{"compound": "AlSnSbO6", "space_group": "#163", "system": "V_Sb defect, under the most favorable growth conditions for the defect", "method": "r2SCAN with HSE06 band edges", "remark": "further charges may be stable", "energy of defect formation with the Fermi level at the gap centre [eV]": 9.29}
{"compound": "Ni2Cu5Be", "space_group": "P4/mmm", "method": "DFT (r2SCAN)", "incompressibility [GPa]": 178}
{"compound": "Zr3SnN", "space_group": "#63", "method": "DFT (r2SCAN)", "reflectance at a wavelength of 450 nm [%]": 44, "reflectance at a wavelength of 550 nm [%]": 46, "reflectance at a wavelength of 633 nm [%]": 49, "reflectance at a wavelength of 650 nm [%]": 51}
{"compound": "Pd3Cu3Ga2", "space_group": "#115", "system": "(100) surface", "method": "DFT (r2SCAN)", "surface formation energy [J/m²]": 1.49}
{"compound": "Co2PtNiCu4", "space_group": "#156", "system": "(11-20) surface, 3.8-Å-thick slab", "method": "PBEsol+DMFT", "largest paramagnetic-state d-shell local moment at long times [Bohr magnetons]": 1.791, "largest instantaneous d-shell moment m_inst [Bohr magnetons]": 1.917}
{"compound": "C5H12O4", "space_group": "I-4", "method": "HSE06+BSE", "Eb (lowest direct exciton) [eV]": 1.390, "EX (lowest bright state) [eV]": 5.567, "refractive index n at 589 nm with electron-hole interaction": 1.628}
{"compound": "ordered ZnSnAs0.5P1.5", "space_group": "#5", "system": "V_As defect, under the most favorable growth conditions for the defect", "method": "r2SCAN with HSE06 band edges", "formation energy E_f of the defect with charge +1 for a Fermi level at the top of the valence band [eV]": 0.68, "formation energy E_f of the defect with charge 0 for a Fermi level at the top of the valence band [eV]": 1.27, "formation energy E_f of the defect with charge -1 for a Fermi level at the top of the valence band [eV]": 2.16}
{"compound": "Ta4Mo3Pt", "space_group": "Pmmm", "method": "DFT (r2SCAN)", "calculated band-gap energy [eV]": 0.00}
{"compound": "HgTeI", "space_group": "#12", "method": "r2SCAN+rVV10", "energy above the convex hull [meV/atom]": 21, "atomisation energy per atom [eV atom⁻¹]": 1.80, "ρ_calc [g/cm³]": 6.85, "formation energy E_f calculated with spin–orbit coupling (SOC) [eV atom⁻¹]": -0.237}
{"compound": "SrMg4Ir", "space_group": "#51", "method": "DFT (r2SCAN)", "volume-normalized absorption cross section of a small nanosphere in water (400–700 nm) [μm²/μm³]": 26, "volume-normalized absorption cross section of a small nanosphere in water (700–1350 nm) [μm²/μm³]": 5.2}
{"compound": "NaLa2RuO6", "space_group": "#14", "system": "at T = 300 K", "method": "DFT (r2SCAN)", "lattice contribution to the thermal conductivity parallel to a [W/(m·K)]": 3.0, "lattice thermal conductivity κl in the b direction [W/(m·K)]": 2.8, "lattice thermal conductivity κl in the c direction [W/(m·K)]": 2.9}
{"compound": "TiZn2Si", "space_group": "#123", "system": "(001) in-plane biaxial strain of +2%, no out-of-plane cell relaxation", "method": "SOGGA", "lowest optical phonon frequency at Γ (imaginary shown as negative) [cm⁻¹]": 151.5}
{"compound": "Ce2SeS2", "space_group": "Immm", "method": "r2SCAN+rVV10", "me* along a [m₀]": 0.86, "electron effective mass along the c axis [m₀]": 1.1, "b-axis electron effective mass [m₀]": 3.7}
{"compound": "RbLiHgSe2", "space_group": "#119", "method": "r2SCAN+rVV10", "volume per atom [Å3/atom]": 26.4}
{"compound": "Ba2NF", "space_group": "#164", "method": "DFT (r2SCAN)", "Ba 5p electron count per atom (filled states)": 5.9, "occupied Ba 5p band center relative to the valence band maximum [eV]": -12.31, "N 2p electron count per atom (filled states)": 4.7, "occupied N 2p band center relative to the valence band maximum [eV]": -0.30, "F 2p electron count per atom (filled states)": 5.7, "occupied F 2p band center relative to the valence band maximum [eV]": -5.32}
{"compound": "Ta3SeCl7", "space_group": "#156", "method": "r2SCAN+rVV10", "in-plane (ab) electron effective mass [m₀]": 5.2, "electron effective mass along the c axis [m₀]": 1.5}
{"compound": "wurtzite gallium nitride", "space_group": "#186", "system": "C_Ga-As_N associate", "method": "hybrid DFT (HSE06)", "remark": "As_N–C_Ga(+1) can rearrange into a lower defect; As_N–C_Ga can rearrange into a lower defect", "pairing energy (EF = Ev + Eg/2, energy released on pairing) [eV]": 1.70, "pairing energy (n-type limit, EF = Ec, energy released on pairing) [eV]": 1.70, "pairing energy (neutral defects, energy released on pairing) [eV]": 1.70}
{"compound": "MgCa", "space_group": "#221", "method": "GW (G0W0 from PBE)", "remark": "doubtful", "average Fermi velocity [10⁵ m/s]": 6.390}
{"compound": "Cs3CeY2Se6", "space_group": "#12", "method": "r2SCAN+rVV10", "local magnetic moment on Ce [Bohr magnetons]": 1.01}
{"compound": "AgMgCl4", "space_group": "#14", "method": "r2SCAN+rVV10", "volume per atom [Å3/atom]": 22.8}
{"compound": "indium(I) tetrafluoroborate", "space_group": "#62", "method": "DFT (r2SCAN)", "frequency of the strongest IR mode [cm⁻¹]": 993, "intensity of the strongest IR band [km/mol]": 833, "total infrared intensity [km/mol]": 2605, "highest polar LO phonon frequency [cm⁻¹]": 1143}
{"compound": "Mo(110) in contact with Nb2O5(100) (B-type pentoxide type)", "method": "r2SCAN+rVV10 with HSE06 band edges", "electron Schottky barrier [eV]": 0.463}
{"compound": "NaSb3F10", "space_group": "#173", "method": "DFT (r2SCAN)", "elastic constant C11 [GPa]": 55.7, "elastic constant C12 [GPa]": 26.6, "elastic constant C13 [GPa]": 9.0, "elastic constant C33 [GPa]": 24.4, "elastic constant C44 [GPa]": 8.9}
{"compound": "In0.375Al0.625P0.625Sb0.375/In0.8125Ga0.1875As0.8125P0.1875 interface grown on InP(001)", "method": "HSE06 + SOC", "conduction band offset of In0.8125Ga0.1875As0.8125P0.1875 with respect to In0.375Al0.625P0.625Sb0.375 [eV]": -0.846, "valence band offset of In0.375Al0.625P0.625Sb0.375 with respect to In0.8125Ga0.1875As0.8125P0.1875 [eV]": -0.103, "calculated energy gap of In0.375Al0.625P0.625Sb0.375 [eV]": 1.561, "calculated energy gap of In0.8125Ga0.1875As0.8125P0.1875 [eV]": 0.612}
{"compound": "LaTaO4", "space_group": "I41/a", "system": "at 1.5 GPa", "method": "DFT (PBEsol)", "calculated lowest direct bandgap [eV]": 4.740}
{"compound": "Hf2N2S", "space_group": "#164", "system": "Nb_Hf defect", "method": "hybrid DFT (HSE06)", "remark": "further charges may be stable", "(0/1+) thermodynamic transition level above the valence band edge [eV]": 1.67, "(0/1+) thermodynamic transition level below the conduction band edge [eV]": 0.09}
{"compound": "GaVSe2O8", "space_group": "#14", "method": "r2SCAN+U+rVV10", "volume per atom [Å3/atom]": 12.7}
{"compound": "RbLuMgS3", "space_group": "Cmcm", "method": "r2SCAN + SOC", "valence-band spin splitting [meV]": 0.00, "valence-band linear Rashba/Dresselhaus spin-splitting coefficient [eV Å]": 0.00, "spin splitting of the conduction band [meV]": 0.00, "SOC-induced spin-splitting parameter α (conduction band) [eV Å]": 0.00}
{"compound": "CsAg2CeF8", "space_group": "I422", "method": "DFT (r2SCAN)", "average QTAIM atomic volume of Cs [Å3]": 33.6, "average QTAIM atomic volume of Ag [Å3]": 19.8, "average QTAIM atomic volume of Ce [Å3]": 14.7, "average QTAIM atomic volume of F [Å3]": 14.9}
{"compound": "Sr3GeO", "space_group": "#74", "method": "HSE06 + SOC", "intrinsic σ/τ at room temperature [×10¹⁸ per Ω m s]": 1.6e-05, "intrinsic σ/τ at 600 K [×10¹⁸ per Ω m s]": 0.013, "intrinsic σ/τ at 900 K [×10¹⁸ per Ω m s]": 0.16}
{"compound": "Ca2NiGe2", "space_group": "C2/m", "method": "DFT (r2SCAN)", "electronic density of states at the Fermi level N(EF) [per eV per atom]": 0.44}
{"compound": "Fe2O2(TeO3)", "space_group": "#14", "system": "at T = 300 K", "method": "r2SCAN+U", "lattice contribution to the thermal conductivity parallel to a [W/(m·K)]": 4.6, "lattice thermal conductivity κl in the b direction [W/(m·K)]": 4.5, "lattice thermal conductivity κl in the c direction [W/(m·K)]": 4.2}